DFT-r2SCAN predicts that monoclinic Ti$_{6}$Ni$_{2}$N [C2/m, No. 12] has a wavelength of the reflectance dip of 450 nm and a reflectivity at the dip of 46 %.